Computed values

DFT-r2SCAN run on Rh2Pt8Zn (#12) finished: resistivity times mean free path along worst axis = 12.3 ×10⁻¹⁶ Ω m², spin polarisation of current = 4 %
r2SCAN + spin-orbit coupling run on Ga2SbP (I-42d), electrons finished: highest power factor over relaxation time (300 K) = 20 ×10¹⁰ W/(m K² s), highest power factor over relaxation time (600 K) = 70 ×10¹⁰ W/(m K² s), highest power factor over relaxation time (900 K) = 130 ×10¹⁰ W/(m K² s)